Simulation summary

At the r2SCAN+SOC level, Ag2 Bi1 Cs4 Sb1 (Amm2) shows a SOC-induced valence-band spin splitting of 52 meV, a SOC-induced conduction-band spin splitting of 0.00 meV and a spin-splitting parameter α of the conduction band of 0.11 eV Å.
At the r2SCAN level, Pd1 Rh2 W1 (Pmmn) shows an average interband ε₂ between 800 and 2500 nm of 52.
At the r2SCAN level, Ca2 Mn1 Pd3 Sb4 (P-4m2) shows a logarithmic volume derivative of the magnetic moment of 0.35 and an inverse volume compressibility of 78.1 GPa.
According to PBEsol, a neutral Sb-on-P antisite (Sb_P) in P2 Sb1 Sr4 (I-42d) (supercell size: 28 atoms, reference: pure elements) has a ΔE_f of 0.05 eV.
According to r2SCAN, Al3 Ni5 (Cmmm) has a Debye temperature from elastic constants of 526.5 K.
At the HSE06 level, Au2Al2SeS3 (C2) shows a theoretical electronic band gap of 2.70 eV.
At the r2SCAN+rVV10 level, C4H6N11NaO2 (C2/c) shows an effective mass m_n* for electrons 29° away from [101] of 1.5 m_0, an effective mass of electrons along the crystallographic b axis of 4.2 m_0 and an effective mass m_n* for electrons 15° away from [10−1] of 19 m_0.
At the r2SCAN level, La2 Mg3 Ni2 Zn1 (Cm) shows a bare Drude plasma energy of 3.22 eV, a minimum unscreened ħω_p over polarizations of 2.34 eV, a lowest plasmon energy of 11.87 eV, a −ε′/ε″ (633 nm) of 0.12, a solar-weighted absorptance of an optically thick sample of 39 % and a light transmittance τ_v of a 10 nm layer of 20 %.
At the r2SCAN+rVV10 level, KTlAgBr5 (C2/c) shows a V_zz at the Ag nucleus of -11.2 ×10²¹ V/m² and an Ag quadrupolar asymmetry parameter η_Q of 0.05.
At the PET-MAD-S 1.6 (machine-learned potential) level, Pb4SeS2Te (Pmmm) (remark: without LO-TO splitting) shows a highest optical phonon frequency at Γ of 194 cm-1.
According to HSE06, a (111) slab of lead hexafluorozirconate (PbZrF6) (Cmme) (terminated by a half-occupied layer of F over F, a half-occupied layer of F and Pb, from the bulk band edges) has a surface ionization energy of 9.55 eV.
At the r2SCAN level, Al4 Ca1 La1 (F-43m) shows an E_f of -0.43 eV atom⁻¹.
At the r2SCAN level, Al1 Cu2 Ir1 (F-43m) (remark: without LO-TO splitting) shows a highest optical phonon frequency at Γ of 313 cm-1.
According to r2SCAN+rVV10, Ba2 La1 Se4 Y1 (P2/m) has a Fermi-level DOS projected onto Ba 5d orbitals (per eV per Ba atom) of 0.53, a Fermi-level DOS projected onto La 5d orbitals (per eV per La atom) of 0.84, a Fermi-level DOS projected onto La 4f orbitals (per eV per La atom) of 0.14, a Fermi-level DOS projected onto Y 4d orbitals (per eV per Y atom) of 0.79 and a Fermi-level DOS projected onto Se 4p orbitals (per eV per Se atom) of 0.052.
At the r2SCAN+rVV10 level, Na2 O3 V1 (C2/m) shows a volume per atom of 10.6 Å³ per atom.
At the r2SCAN+rVV10 shifted to the HSE06 gap level, Nb2 Te9 (P-1) shows a long-wavelength refractive index of 3.71, a high-frequency dielectric constant of 13.7, a n(589 nm) of 3.63, a long-wavelength birefringence of 0.942, an optical anisotropy Δn (589 nm) of 0.141 and a photon energy hν at the 1 per micron onset of direct absorption of 1.04 eV.
According to r2SCAN+rVV10, 4H SiC (0001)A covered by Cu2O (111) [Pn-3m] has a separation work of 3.51 J/m², a shortest interatomic distance across the interface of 1.66 Å and an interfacial dipole of -1.47 eV.
According to r2SCAN, CdZnO2 (Cmc21) has a Fröhlich α (electrons) of 0.453, a polaronic binding energy of a conduction electron of 26 meV, a conduction-band polaron mass of 0.12 m_0, a Fröhlich electron-phonon coupling parameter for holes of 1.62, a polaronic binding energy of a hole of 96 meV and a polaron effective mass m_p* (holes) of 1.7 m_0.
According to r2SCAN, zinc titanium nitride (ZnTiN2) (Pna21) has an averaged LO-phonon energy E_LO of 87 meV.
At the r2SCAN level, CuAgAu4 (Cmmm) shows a ħω_p of 8.09 eV, a Fermi velocity v_F (rms) of 12.6 ×10⁵ m/s, a ρ_0λ product of 9.66 ×10⁻¹⁶ Ω m², a plasma frequency along the direction where it is lowest of 7.87 eV, a largest intraband plasma frequency of 8.48 eV and a ρ × λ (best axis) of 8.94 ×10⁻¹⁶ Ω m².
At the r2SCAN level, kyanite (Al2SiO5) shows an E_f of -3.21 eV atom⁻¹. In experiments on it, the formation enthalpy is -2581.1 kJ/mol (kyanite, 298.15 K).
According to r2SCAN, Al1 Fe5 Ga2 (I4/mmm) has a small-sphere absorption in water over the 400–700 nm range of 17 μm²/μm³ and a small-sphere absorption in water over the 700–1350 nm range of 7.2 μm²/μm³.
According to r2SCAN, As2 Ba1 Mg1 Sr1 (Cmc21) (pressurized to 1 GPa) has a theoretical minimum direct energy gap of 1.453 eV.
According to r2SCAN, a random alloy of V3Ge0.25As0.75 (Pm-3n) has an E_f of -0.49 eV atom⁻¹.